First-principles data

ZrNbSi4 [F222] was studied in GGA-PBEsol, where its unit-cell volume (24 atoms) equals 364.9 Å³ and its volume per atom equals 15.21 Å³.

Ba2NpI8 [C2/m] was studied in r2SCAN+U, where its unit-cell volume equals 1135 Å³ and its number of atoms in the cell equals 22.

Zr5MnRh4 [P4/mmm] was studied in HSE06, where its unit-cell volume (Z = 1) equals 172.0 Å³ and its volume per atom equals 17.20 Å³.

Within HSE06+D3, AlGeSe [R-3m] is found to have a unit-cell volume (hexagonal axes) of 418.5 Å³ and a number of atoms in the cell of 18.

Within r²SCAN, BaCaTe2 [R3m] is found to have a unit-cell volume (hexagonal axes, 12 atoms) of 456.2 Å³.

NaMn6Ti8O24 [Pmmm] was studied in HSE06, where its unit-cell volume (Z = 1) equals 406.8 Å³.

WMoN [R3m] was studied in PET-OMAD-S (machine-learned potential), where its unit-cell volume (hexagonal axes, Z = 3) equals 105.7 Å³.

Within PET-OMat-S (machine-learned potential), TiV3C2N2 [P-6m2] is found to have a unit-cell volume of 74.06 Å³ and a number of atoms in the cell of 8.

LuMnSb [R3m] was studied in r²SCAN, where its unit-cell volume (hexagonal axes) equals 407.7 Å³, its number of atoms in the cell equals 18 and its volume per atom equals 22.65 Å³.

Within r2SCAN+D4, CdZn3S4 [P-4m2] is found to have a unit-cell volume of 165.4 Å³ and a number of formula units Z of 1.

Within r²SCAN, InGa2As2Sb [I-4m2] is found to have a unit-cell volume of 319.9 Å³, a number of formula units Z of 2 and a volume per atom of 26.66 Å³.

Within GFN1-xTB (tight binding), TaSi3C4 [P3m1] is found to have a unit-cell volume of 95.21 Å³, a number of atoms in the cell of 8 and a volume per atom of 11.90 Å³.

Sc2TiSi [P4_2/n] was studied in r²SCAN, where its unit-cell volume equals 636.8 Å³ and its number of formula units Z equals 8.

Tm5Pd2In4 [Pbam] was studied in r²SCAN, where its unit-cell volume (Z = 2) equals 511.5 Å³.

Rb4Ni3RhO8 [Amm2] was studied in r²SCAN, where its unit-cell volume (Z = 2) equals 634.9 Å³.

Within HSE06, NaIn2I3 [Immm] is found to have a unit-cell volume of 487.4 Å³ and a number of formula units Z of 2.

MgYCu2 [Fm-3m] was studied in r²SCAN, where its unit-cell volume (16 atoms) equals 289.7 Å³.

Cu2HgSiSeTe3 [Cm] was studied in PET-OMat-S (machine-learned potential), where its unit-cell volume equals 436.8 Å³ and its number of formula units Z equals 2.

Pb3Hf2S7 [Pnma] was studied in r2SCAN+rVV10, where its unit-cell volume (48 atoms) equals 1183 Å³.

Within PET-OMAD-S (machine-learned potential), Ga3PAs2 [Imm2] is found to have a unit-cell volume of 261.5 Å³ and a number of atoms in the cell of 12.

Within PET-OMAD-S+D3(BJ) (machine-learned potential), YScAlN3 [P3m1] is found to have a unit-cell volume of 65.65 Å³, a number of atoms in the cell of 6 and a volume per atom of 10.94 Å³.

Within r²SCAN, Zr5Ni [Cm] is found to have a unit-cell volume (12 atoms) of 253.4 Å³.

SnZn2SeS2 [C2/m] was studied in GGA-PBEsol, where its unit-cell volume (24 atoms) equals 506.3 Å³ and its volume per atom equals 21.10 Å³.

Cu2GaBTe4 [I-4] was studied in r2SCAN+rVV10, where its unit-cell volume (16 atoms) equals 385.1 Å³.

Within GGA-PBEsol, Be3HgTe4 [P-43m] is found to have a unit-cell volume of 199.1 Å³ and a number of formula units Z of 1.

Within GGA-PBEsol, ordered Mg0.5Cd0.5O [R-3m] is found to have a unit-cell volume (hexagonal axes, 12 atoms) of 134.3 Å³ and a volume per atom of 11.19 Å³.

Within r²SCAN, Sr2AlPaO6 [P2_1/c] is found to have a unit-cell volume (20 atoms) of 266.0 Å³.

Within HSE06, SrCO3 [P2_1/m] is found to have a unit-cell volume (Z = 2) of 135.8 Å³.

PbTaSbO6 [F-43m] was studied in SevenNet-0+D3(BJ) (machine-learned potential), where its unit-cell volume equals 500.1 Å³ and its number of formula units Z equals 4.

Pd3Au [Cmmm] was studied in r²SCAN, where its unit-cell volume (8 atoms) equals 125.0 Å³.

Within GGA-PBE, URuAl [P-62m] is found to have a unit-cell volume (Z = 3) of 164.6 Å³.

Within r²SCAN, Ti2Nb3 [R-3m] is found to have a unit-cell volume (hexagonal axes, 15 atoms) of 264.2 Å³.